Calculated properties

formula	symmetry	theory	result
orthorhombic AgMoO2(AsO4)	Pnma	r²SCAN	net magnetic moment 0.00 μB/formula unit
monoclinic ThCO	C2/m	GGA-PBE	total magnetic moment per formula unit 0.00 μB